DFT results

Ir<sub>3</sub>LaSi<sub>2</sub> (P6/mmm)
functional: GGA-PBE
unit cell volume: 102.3 Å³
number of formula units Z: 1

AgSO<sub>4</sub> (P-1)
functional: OFR2
volume of the unit cell: 160.2 Å³
number of formula units Z: 2